First-principles data

Calculations on monoclinic AlGeTe3 (space group P2_1/m) with DFT (PBEsol) yield a mean distance from the Al site to its 4 nearest neighbours of 2.646 Å.